Task: estimate the SevenNet-0+D3(BJ) (machine-learned potential) result for AgH<sub>4</sub>C<sub>2</sub>N<sub>3</sub>Te<sub>2</sub> in P2<sub>1</sub>/c (remark: doubtful: it relaxed to a cell whose proportions differ from the given one's by over 8%).
Answer: volume of the unit cell (48 atoms) 695.8 Å³ and volume per atom 14.49 Å³

Task: estimate the vdW-DF2 result for niobium tungsten sulfide (NbW<sub>2</sub>S<sub>8</sub>) in P-3m1 (remark: doubtful: it relaxed to a cell whose proportions differ from the given one's by over 8%).
Answer: volume of the unit cell 302.6 Å³ and number of atoms in the cell 11